Calculations on C19H14F6N2 (P-1, #2) (at 1 GPa) with MGGAC (remark: doubtful) yield a hole mass (harmonic mean over directions) of 4.352 m_e. With DFT-r2SCAN, we obtain for Sr2AgIrO6 (P-1, #2) (remark: has imaginary modes; may be too low, without LO-TO splitting) a highest phonon frequency of 690 cm-1. Calculations on BaSrTi2O6(100) [perovskite (110)] deposited on Cu2GeSe3(010) with r2SCAN+rVV10 yield a work of separation of 0.85 J/m², a shortest distance across of 1.81 Å and an interface dipole of -1.22 eV. Calculations on SrCa2I6 (C2/m) with r2SCAN+rVV10 yield a hole density of states mass of 1.2 m_e, an effective density of valence states at 300 K of 3.3e+19 per cm³ and a distance to the next valence band of 0.17 eV. With r2SCAN+rVV10 with HSE06 band edges, we obtain for a Si-for-Al substitution in Ba2CaAl2As4 (C2/m, #12) (in the growth that favours it most) a formation energy with Fermi level at valence band top (charge +1) of 0.34 eV, a formation energy with Fermi level at valence band top (charge 0) of 1.16 eV and a formation energy with Fermi level at valence band top (charge -1) of 2.56 eV. Calculations on Hg2Cd2S3Te (Cm) (on the lattice of Hg2Zn2S3Te) with DFT-HSE06 (remark: doubtful: the cells may differ in a second way, such as a distortion that only some of them made, so their differences needn't come from the stated change) yield a calculated band gap of 0.71 eV. Calculations on MgRhPd6 (P4/mmm) with r2SCAN+SOC yield a magnetic anisotropy constant of 0.75 MJ/m³, a magnetic anisotropy energy of 0.56 meV per magnetic atom, a magnetic anisotropy field of 7.0 T, a magnetic hardness parameter of 3.59, a bound on the energy product of 15 kJ/m³ and a spin magnetisation of 0.27 T. Calculations on GdFe4Al8(110) (I4/mmm, #139) (terminated by half a layer of Fe, with 2 Al beneath) with DFT-r2SCAN yield a surface energy of 2.00 J/m². With DFT-r2SCAN, we obtain for Li3Cu2Al4 (P-3m1, #164) a shear modulus of 65 GPa and a Young's modulus of 154 GPa. Calculations on Ba2RhPt3Sn4 (P-4m2, #115) with DFT-r2SCAN yield a colour CIELAB (L*) of 80, a colour CIELAB (a*) of 0.00, a colour CIELAB (b*) of 10 and a colour CIELAB (C*) of 10. Calculations on SrZrCl6 (R-3) with r2SCAN+rVV10 yield an electron density of states mass of 8.0 m_e, an effective density of conduction states at 300 K of 5.6e+20 per cm³, a distance to the next conduction band of 0.01 eV, a hole mass of 7.3 m_e, a hole density of states mass of 20 m_e and an effective density of valence states at 300 K of 2.3e+21 per cm³. With r2SCAN+rVV10, we obtain for Tl5Nb2S4Br9(110) (Immm, #71) a surface ionization energy of 5.35 eV.